Within r2SCAN, Ca2IrB (P-3m1) is found to have a cell volume V of 81.88 Å³ and a number of atoms in the cell of 4. Within optB88-vdW, NbW$_{4}$ (#87) is found to have a volume of the conventional unit cell of 164.7 Å³, a number of atoms in the cell of 10 and a volume per atom of 16.47 Å³. Within PBEsol, LaYCu2Ge2 (P-3m1) is found to have a unit cell volume of 118.8 Å³ and a number of formula units Z of 1. Rh2WO6 (P42/mnm) was studied in r2SCAN+U, where its cell volume V (Z = 2) equals 194.2 Å³ and its volume per atom equals 10.79 Å³.